[r2SCAN] CoZrP2 (P4/nmm): unit cell volume (Z = 2) = 114.1 Å³